- orthorhombic Cd3Mg2S4Se (Imm2): HSE06 volume of the conventional unit cell 500.2 Å³, number of atoms in the cell 20, volume per atom 25.01 Å³
- monoclinic Pd11FeLa28 (Cm): r2SCAN volume of the conventional unit cell 2460 Å³, number of formula units Z 2
- orthorhombic NiCo2Fe3 (Cmmm): MACE-MPA-0 (machine-learned potential) volume of the conventional unit cell 140.2 Å³, number of formula units Z 2, volume per atom 11.68 Å³
- CoNi2Cd (P4/mmm): PET-OMat-S (machine-learned potential) volume of the conventional unit cell 52.18 Å³, number of atoms in the cell 4, volume per atom 13.04 Å³
- HfMn2Ag3 (P4/mmm): PBEsol volume of the conventional unit cell 98.33 Å³, number of atoms in the cell 6, volume per atom 16.39 Å³
- Ga3AlN3P (Cm): PET-MAD-S 1.6 (machine-learned potential) volume of the conventional unit cell 210.2 Å³, number of formula units Z 2
- TaNbRu (I4mm): PET-MAD-S 1.6 (machine-learned potential) volume of the conventional unit cell 99.26 Å³, number of formula units Z 2, volume per atom 16.54 Å³
- monoclinic Cr4La4SeS (C2/m): r2SCAN (remark: not the ground state; doubtful) volume of the conventional unit cell 468.8 Å³, number of atoms in the cell 20